Calculated properties

K2CdGeO4 (I-4) by SevenNet-0 (machine-learned potential) (remark: doubtful: it relaxed to a cell whose proportions differ from the given one's by over 8%) => cell volume (16 atoms) 282.5 Å³, volume per atom 17.66 Å³
Rh2Ir3 (No. 139) by r2SCAN => cell volume (Z = 2) 140.1 Å³